Formula  Symmetry  Functional  Result
ZrSiSb  #129  DFT (r2SCAN)  unscreened free-electron (Drude) plasma energy 4.34 eV; lowest principal unscreened plasma frequency 2.55 eV; ħω of the lowest plasmon 17.55 eV; absorptance averaged over the solar spectrum in the opaque limit 50 %; daylight transmission at 10 nm thickness 21 %; hyperbolic window width 0.00 eV
NbPtBe  Pnma  DFT (r2SCAN)  mean atomic volume 13.6 Å³ per atom